The (101) surface plane of tetragonal Ag2PdF6 [P42/mnm] (AgF-terminated, with F beneath, from the bulk band edges) was studied in r²SCAN, where its surface EA equals 5.8 eV.

Within HSE06, copper substituting for gallium neighboring the lithium interstitial in cubic GaAs is found to have a complex binding energy (> 0 is attractive) for (Cu_Ga–Li_i)⁰ formed from Cu_Ga¹⁻ + Li_i¹⁺ of 0.55 eV and a complex binding energy (> 0 is attractive) for (Cu_Ga–Li_i)¹⁻ formed from Cu_Ga²⁻ + Li_i¹⁺ of 0.89 eV.

orthorhombic HfAu4Ga [Cmmm] was studied in r²SCAN, where its E_form equals -0.4 eV atom⁻¹.

Within r2SCAN+rVV10, monoclinic Ca3CdBr6Cl2 [C2/m] is found to have a ΔE_hull of 25 meV per atom, a cohesive energy per atom of 3.71 eV atom⁻¹ and a crystallographic density D_x of 3.62 g cm⁻³.

Within LDA, cubic Hf4CF3 [Pm-3m] is found to have an E_form of -1.2 eV atom⁻¹.

tetragonal NaBa2LaF8 [I-4m2] was studied in HSE06, where its computed band-gap energy equals 8.8 eV.

Within HSE06, monoclinic MgSbTe2Br [C2/m] is found to have a volume per atom of 32 Å³/atom.

Within r2SCAN+rVV10 with HSE06 band edges, MgAg (110) on CaF2 (111) (remark: this method failed a lab check: a barrier's change between two metals on one substrate) is found to have an E_c − E_F at the interface of 2.39 eV and an E_F − E_v at the interface of 7.10 eV.

Within r²SCAN, Sr2ZnPbTe4 [P2/m] is found to have an E_form of -1.1 eV atom⁻¹.

Within HSE06+SOC, electrons in Ge4SeS3 [Pm] is found to have a Seebeck coefficient α for a doping density of 1e+18/cm³ at 300 K of -469 uV/K, a Seebeck coefficient α for a doping density of 1e+19/cm³ at 300 K of -271 uV/K, a Seebeck coefficient α for a doping density of 1e+20/cm³ at 300 K of -83 uV/K and a Seebeck coefficient α for a doping density of 1e+21/cm³ at 300 K of -33 uV/K.

A statistically disordered mixed crystal of CaxSc1−xCu2Si2 (x = 0.75) [I4/mmm] was studied in r²SCAN, where its volume per atom equals 16 Å³/atom.

Within GGA-PBEsol, monoclinic Mn3Pt7 [C2/m] (FM state) is found to have a volume per atom of 14 Å³/atom.